DFT results

Task: estimate the MACE-MPA-0+D3(BJ) (machine-learned potential) result for ZrHf3S2Se6 (P3m1, no. 156).
Answer: cell volume V 282.5 Å³ and number of formula units Z 1

Task: estimate the r²SCAN result for the sodium palladium germanide Na3Pd4Ge4 (I-43m, no. 217).
Answer: cell volume V 445.5 Å³ and number of formula units Z 2